formula, space group, method, result
B1 P3 Ta8, P422, DFT (PBEsol), unit cell volume 177.4 Å³; number of atoms in the cell 12; volume per atom 14.78 Å³
PdCuZn, P21/m, r2SCAN meta-GGA, unit cell volume (6 atoms) 79.62 Å³
Hf1 S4 V1, P2/m, PBE+D3(BJ), unit cell volume 112.6 Å³; number of formula units Z 1
Si2GeSn, R3m, r2SCAN meta-GGA, "unit cell volume (hexagonal axes, 12 atoms) 289.8 Å³; volume per atom 24.15 Å³"
Sr2Zn2BiSbF2, P4mm, DFT (PBEsol), unit cell volume (8 atoms) 173.5 Å³
Pt1 V1, P4/mmm, PET-OMat-S (machine-learned potential), unit cell volume (Z = 1) 28.52 Å³
Al1 Cu1 Ga2 La1, Imm2, DFT (PBEsol), unit cell volume (Z = 2) 186.9 Å³
Ge1 Mo1 W1, R3m, PET-OMat-S (machine-learned potential), unit cell volume (hexagonal axes) 144.0 Å³; number of formula units Z 3; volume per atom 16.00 Å³